First-principles data

r2SCAN gives a single La ↔ Y site swap in Ir8YLa3 (R3m) (charge: 0) a swap energy ΔE_swap for two nearby atoms of -0.17 eV.